Calculated properties

We ran r2SCAN on Ag7 In6 (R-3m) and found that its unit cell volume (hexagonal axes) is 806.2 Å³ and its number of atoms in the cell is 39.

When Cs5HBr3F (Cm) is calculated with optPBE-vdW, the unit cell volume is 821.6 Å³ and the number of formula units Z is 2.